DFT results

| Crystal | Symmetry | System | Theory | Result |
|---|---|---|---|---|
| ordered YSe₀.₂₅S₁.₇₅ | No. 1 | - | SevenNet-0+D3(BJ) (machine-learned potential) | Voigt–Reuss–Hill shear modulus 19.15 GPa; isotropic Young's modulus in the Voigt–Reuss–Hill (VRH) scheme 52.59 GPa; Γ-point frequency of the computational cell's topmost phonon branch 459.2 cm^-1; alloy formation enthalpy from the C2/m parent compounds YS₂ and YSe₂ 9.362 meV/atom; νH 0.373; longitudinal wave velocity of the polycrystalline aggregate 4.884 km s⁻¹ |
| K₂LiO₄Sb | No. 82 | - | r2SCAN | electron occupation of the 2p subshell per oxygen atom 5.2; occupied O 2p band center relative to the valence band maximum -0.99 eV |
| Na6MgS4 | P63mc | Na on Mg's site | r2SCAN with HSE06 band edges | zero-phonon line energy E_ZPL for capture of an electron by the defect with charge 0 2.43 eV; relaxation energy for electron capture in charge state 0 0.72 eV; mean phonon energy of the q → q − 1 electron-capture transition with q = 0 26 meV; lower bound to the Huang-Rhys S factor for electron capture at a centre in charge state 0 27.6; classical barrier for nonradiative electron capture in the 0 charge state 1.02 eV; PL band maximum ħω_max for radiative capture of a CBM electron in charge state 0 1.71 eV |
| MoNb₃V₈ | No. 156 | - | r2SCAN | unscreened Drude plasma energy 2.88 eV; lowest of the three principal unscreened plasma energies 2.14 eV; energy of the lowest plasmon mode 10.23 eV; absorptance averaged over the solar spectrum in the opaque limit 37 %; fraction of daylight transmitted by a 10-nm-thick film 11 %; hyperbolic window width 0.00 eV |